First-principles data

HSE06 run on thallium yttrium indium chloride Tl₂YInCl₆ (space group R3) finished: calculated E_gap = 3.52 eV
PBEsol run on intermetallic ZrCoGa₅ (space group P4/mmm), cell parameters taken from LuCoGa₅ finished: average DOS within approximately ±0.2 eV of the Fermi level = 0.394 states/eV per atom
r2SCAN run on radium lanthanum bismuth oxide Ra₂LaBiO₆ (space group R-3) finished: calculated E_gap = 2.74 eV
HSE06 + SOC run on In₀.₀₆₂₅Al₀.₁₂₅Ga₀.₈₁₂₅N/AlN heterostructure, (0001) orientation, at the in-plane lattice constant of AlN finished: electron barrier from In₀.₀₆₂₅Al₀.₁₂₅Ga₀.₈₁₂₅N into AlN = 1.52 eV, calculated energy gap of In₀.₀₆₂₅Al₀.₁₂₅Ga₀.₈₁₂₅N = 3.21 eV, calculated energy gap of AlN = 5.64 eV
PET-MAD-S 1.6 (machine-learned potential) run on B₂InNSb₂ (space group P3m1) finished: shear modulus (VRH average) = 53.32 GPa, Hill-averaged Young's modulus = 134.6 GPa, elastic stiffness coefficient c11 = 191.8 GPa, elastic stiffness coefficient c12 = 52.33 GPa, elastic stiffness coefficient c13 = 36.05 GPa, elastic stiffness coefficient c33 = 217.2 GPa
r2SCAN run on titanium ruthenium oxide TiRu₇O₁₆ (space group Immm) finished: NN Ru–O separation = 1.93 Å, NN Ti–O separation = 1.96 Å
r2SCAN run on intermetallic La₂Co₃Sn (space group R-3m) finished: Vzz(La) = 4.75 ×10²¹ V/m², asymmetry parameter η of the La EFG tensor = 0.00, abs(CQ) for La = 23.7 MHz, max. NQR freq. (La) = 5.07 MHz, Vzz(Co) = 2.21 ×10²¹ V/m², asymmetry parameter η of the Co EFG tensor = 0.84
r2SCAN+rVV10 run on Ba₈HSb₅ (space group I-4) finished: NN Ba–Sb separation = 3.41 Å, NN Ba–H separation = 3.44 Å